Computed values

crystal; space group; functional; slope of E_g versus pressure [meV/GPa]; calculated band gap volume deformation potential [eV]; calculated a_V (lowest direct gap) [eV]; bulk modulus B [GPa]
Ba2LaTaO6; R-3; DFT-r2SCAN; 12.8; -1.67; -3.20; 131